Crystal; Symmetry; System; Functional; Remark; Substitution energy [eV]
beta-zinc diphosphide; P21/c, #14; Al_{Zn} (site 1 of 2), substituted fraction x = 1/8; HSE06; -; 0.62
Mo6WNb; P4/mmm, #123; Bi_{W}, substituted fraction x = 1/4; HSE06; doubtful: it includes the strain energy of another functional's geometry; 2.30
Al3InP2As2; P1, #1; Sb_{P} (next to 3 Al and 1 In), substituted fraction x = 1/12; PET-OMat-S (machine-learned potential); -; 0.93
ScTiCu4Al2; P4/mmm; Hg substituting for Al (14-fold site), 1 in 8; r2SCAN+SOC; -; 0.71